Simulation summary

According to DFT-r2SCAN, a (102)-oriented orthorhombic Al2Cu2NbTa surface (space group Amm2) has a surface energy of 2.46 J/m².